formula & symmetry & functional & optical absorption per unit volume of a small spherical particle in water between 400 and 700 nm [μm²/μm³] & optical absorption per unit volume of a small spherical particle in water between 700 and 1350 nm [μm²/μm³] \\
\hline
ordered Cu$_{3}$In$_{0.5}$Ga$_{0.5}$ & Pmm2 & r²SCAN & 26 & 1.2 \\
Fe$_{6}$GaGe & P$\bar{6}$m2 & r²SCAN & 15 & 5.6 \\
Y$_{3}$Rh$_{4}$In$_{4}$ & Immm & r²SCAN & 18 & 5.1 \\
LaYPd$_{4}$In$_{2}$ & P$\bar{6}$m2 & r²SCAN & 26 & 5.2 \\
Y6AgTe3Se2 & C2/m & r²SCAN+rVV10 & 25 & 9.9 \\
Mg$_{6}$PdIn$_{5}$ & Cmmm & r²SCAN & 8.8 & 2.6 \\
FeB$_{2}$ & P6$_{3}$/mmc & r²SCAN & 9.9 & 4.9 \\
Rh$_{2}$InGe & Pmmn & r²SCAN & 18 & 5.9 \\